{"compound": "In1 Mg2 Pt9", "space_group": "P4/mmm, tetragonal", "method": "r2SCAN", "E_form [eV/atom]": -0.56}
{"compound": "O11 Sn4 Sr4", "space_group": "P1, triclinic", "system": "electrons as charge carriers", "method": "r2SCAN+SOC", "absolute Seebeck coefficient S(T = 300 K) at doping level N = 1e+18 cm⁻³ [uV/K]": -540, "absolute Seebeck coefficient S(T = 300 K) at doping level N = 1e+19 cm⁻³ [uV/K]": -346, "absolute Seebeck coefficient S(T = 300 K) at doping level N = 1e+20 cm⁻³ [uV/K]": -173, "absolute Seebeck coefficient S(T = 300 K) at doping level N = 1e+21 cm⁻³ [uV/K]": -72}
{"compound": "K2 O12 Te3 Zr1", "space_group": "R3̄m, rhombohedral", "method": "r2SCAN shifted to the HSE06 gap", "long-wavelength refractive index": 1.80, "high-frequency dielectric constant ε_∞": 3.26, "real refractive index (589 nm)": 1.84, "optical birefringence (λ → ∞)": 0.043, "Δn(589 nm)": 0.049, "V-number": 32}
{"compound": "Sn3GeO8", "space_group": "Immm", "system": "interstitial H, in the growth that favours it most", "method": "r2SCAN with HSE06 band edges", "defect formation energy at the valence band maximum (q = +1) [eV]": -1.85, "defect formation energy at the valence band maximum (q = 0) [eV]": 1.00}
{"compound": "TaRu7", "space_group": "P-6m2", "method": "PBEsol", "remark": "without LO-TO splitting", "highest optical phonon frequency at Γ [cm^-1]": 267}
{"compound": "BaAg2S2", "space_group": "I41/amd", "method": "r2SCAN+rVV10", "shortest Ag–S distance [Å]": 2.37, "shortest Ba–S distance [Å]": 3.11}
{"compound": "As2 Co1 O6", "space_group": "P3̄1m, trigonal", "method": "HSE06", "remark": "without scattering by spins", "κ_lat (a axis, 300 K, HSE06 BTE) [W/mK]": 23.31, "κ_L along b at 300 K (BTE, HSE06) [W/mK]": 23.31, "lattice part of the thermal conductivity parallel to c at 300 K (Boltzmann transport theory, HSE06 hybrid DFT) [W/mK]": 10.70, "isotopically pure mean κ_L at 300 K (HSE06, BTE) [W/mK]": 19.13, "largest principal value of the lattice thermal conductivity tensor at 300 K (HSE06, phonon BTE) [W/mK]": 23.31}
{"compound": "P213 RuGe(110) on Fm-3m HfO2(110)", "method": "r2SCAN+rVV10 with HSE06 band edges", "valence-band offset (RuGe minus HfO₂) [eV]": 3.31, "conduction-band offset (RuGe minus HfO₂) [eV]": -1.57}
{"compound": "Ba1 La1 N4", "space_group": "C2, monoclinic", "method": "r2SCAN", "C11 [GPa]": 137, "C12 [GPa]": 55.3, "C13 [GPa]": 55.6, "C22 [GPa]": 116, "C23 [GPa]": 65.0, "C33 [GPa]": 114}
{"compound": "Ti6AlGa2N3", "space_group": "C2/m", "method": "PBEsol", "lowest zone-center optical phonon frequency (negative if imaginary) [cm^-1]": 124.4}
{"compound": "Ag1 O2 Sc1(101̄0) surface", "space_group": "P6₃/mmc, hexagonal", "method": "r2SCAN", "surface ionization potential [eV]": 5.47}
{"compound": "CrB-type YSi", "space_group": "Cmcm", "system": "In substituting for Si, 1 in 16", "method": "OFR2", "remark": "doubtful: it includes the strain energy of another functional's geometry", "substitution energy [eV]": 0.92}
{"compound": "Pd7 Se2 Sn1", "space_group": "I4/mmm, tetragonal", "method": "r2SCAN", "optical reflectivity R at 450 nm [%]": 47, "optical reflectivity R at 550 nm [%]": 51, "optical reflectivity R at 633 nm [%]": 57, "optical reflectivity R at 650 nm [%]": 58}
{"compound": "InAl3AsSb3", "space_group": "R3m", "method": "PBEsol", "E_form [eV/atom]": -0.15}
{"compound": "ordered GeS₀.₇₅Te₀.₂₅", "space_group": "Amm2, orthorhombic", "method": "r2SCAN", "remark": "doubtful", "c [Å]": 8.486}
{"compound": "Zr6InBi2", "space_group": "P-62m", "method": "r2SCAN", "optical reflectivity R at 450 nm [%]": 47, "optical reflectivity R at 550 nm [%]": 42, "optical reflectivity R at 633 nm [%]": 59, "optical reflectivity R at 650 nm [%]": 60}
{"compound": "Cs1 Pd1 Te1", "space_group": "C2/m, monoclinic", "method": "r2SCAN+rVV10", "volume per atom [Å³ per atom]": 35.2}
{"compound": "bertrandite (Be₄Si₂O₇(OH)₂)", "method": "r2SCAN+rVV10", "c33 [GPa]": 242, "c44 [GPa]": 97.6, "c66 [GPa]": 64.8}
{"compound": "Si2Se", "space_group": "Ama2", "method": "DD-RSH-CAM with spin-orbit coupling", "theoretical excess of the smallest direct bandgap over the fundamental bandgap at the DD-RSH-CAM level [eV]": 0.00}
{"compound": "S5 Sc6", "space_group": "C2/m, monoclinic", "method": "PET-OMat-S (machine-learned potential)", "K_0 [GPa]": 85}
{"compound": "Bi1 Ca1 Nb1 Ni1 O6", "space_group": "P1̄, triclinic", "method": "a learned potential, harmonic, on a structure that the potential relaxed and DFT didn't", "wavenumber of the lowest-lying q = 0 optical phonon computed with an ML potential (negative for an unstable mode) [cm^-1]": -81, "ML-potential frequency of the top Gamma-point phonon excluding the LO shift [cm^-1]": 753, "lowest phonon frequency at cell-doubling wavevectors from a machine-learning potential (negative if imaginary) [cm^-1]": -68, "wavenumber of the largest imaginary mode from a machine-learned force field (written as negative, 0 if absent) [cm^-1]": -81, "highest phonon frequency from a machine-learned interatomic potential [cm^-1]": 755}
{"compound": "P2 Pt5(001) surface", "space_group": "C2/c, monoclinic", "system": "thickness t = 11.0 Å", "method": "PBEsol", "D(E) averaged from about 0.2 eV below to about 0.2 eV above E_F [states/eV per atom]": 0.475}
{"compound": "InSnS3", "space_group": "P-31m", "method": "r2SCAN+rVV10 shifted to the HSE06 gap", "long-wavelength refractive index": 2.75, "high-frequency dielectric constant ε_∞": 7.57, "real refractive index (589 nm)": 3.31, "optical birefringence (λ → ∞)": 0.318, "Δn(589 nm)": 0.432, "photon energy hν at the 1 per micron onset of direct absorption [eV]": 2.03}
{"compound": "Cu3 Fr1 O2", "space_group": "P3̄m1, trigonal", "method": "r2SCAN", "electric field gradient V_zz at O [×10²¹ V/m²]": 0.76, "electric field gradient asymmetry η at the oxygen nucleus": 0.00, "modulus of the oxygen nuclear quadrupole coupling e²Qq/h [MHz]": 0.471, "highest ν_NQR(O) [MHz]": 0.141}
{"compound": "B1 Co2 Ge1 La1", "space_group": "I4mm, tetragonal", "method": "r2SCAN", "unscreened Drude plasma energy [eV]": 3.25, "unscreened plasma energy (minimum over polarisation directions) [eV]": 2.63, "position of the lowest plasmon resonance [eV]": 13.53, "solar absorptivity of the opaque material [%]": 48, "fraction of daylight transmitted by a 10-nm-thick film [%]": 31, "spectral width of the hyperbolic regime [eV]": 0.00}
{"compound": "Ba2 Nd1 O6 Sb1", "space_group": "R3̄, rhombohedral", "system": "potassium-on-barium substitution, at the chemical potential limit most favorable to the defect", "method": "r2SCAN with HSE06 band edges", "defect formation energy at mid-gap [eV]": -0.84}
{"compound": "O6 Pd1 Pt2 Zn1", "space_group": "Cmmm, orthorhombic", "method": "r2SCAN", "3d orbital population per Zn atom (occupied states)": 10, "band center ε_3d − E_VBM of occupied Zn states [eV]": -5.66, "4d orbital population per Pd atom (occupied states)": 8.5, "band center ε_4d − E_VBM of occupied Pd states [eV]": -2.66, "5d orbital population per Pt atom (occupied states)": 7.6, "band center ε_5d − E_VBM of occupied Pt states [eV]": -4.35}
{"compound": "Ti6BSi2", "space_group": "P-62m", "method": "HSE06", "remark": "doubtful: it includes the strain energy of another functional's geometry", "E_form [eV/atom]": -0.74}
{"compound": "Rh4 Sn3 Y1", "space_group": "R3̄m, rhombohedral", "method": "r2SCAN", "Y 4d projected DOS at the Fermi level (states/eV per Y atom)": 0.39, "Rh 4d projected DOS at the Fermi level (states/eV per Rh atom)": 0.49, "Sn 5s projected DOS at the Fermi level (states/eV per Sn atom)": 0.046, "Sn 5p projected DOS at the Fermi level (states/eV per Sn atom)": 0.19}
{"compound": "NaClO₄·2H₂O", "space_group": "P1̄, triclinic", "method": "r2SCAN and r2SCAN+rVV10", "high-frequency dielectric constant ε_∞": 2.09, "ionic dielectric constant": 2.67, "n": 1.45, "birefringence": 0.033, "normal-incidence reflectivity from ε_∞": 0.033, "clamped-ion polarisability [Å³ per formula unit]": 8.15}
{"compound": "Ca1 Ir2 Nb1 Zr1", "space_group": "I4̄m2, tetragonal", "method": "r2SCAN", "Ca 3d projected DOS at the Fermi level (states/eV per Ca atom)": 0.26, "Zr 4d projected DOS at the Fermi level (states/eV per Zr atom)": 0.54, "Nb 4d projected DOS at the Fermi level (states/eV per Nb atom)": 0.90, "Ir 5d projected DOS at the Fermi level (states/eV per Ir atom)": 0.20}
{"compound": "B4 Ti3 V1", "space_group": "Cm, monoclinic", "system": "uniaxial [100] strain of -0.75%", "method": "r2SCAN", "D(E) averaged from about 0.2 eV below to about 0.2 eV above E_F [states/eV per atom]": 0.456, "energy relative to the unstrained structure [meV per atom]": 0.811, "uniaxial stress σ (positive in tension) [GPa]": -3.096}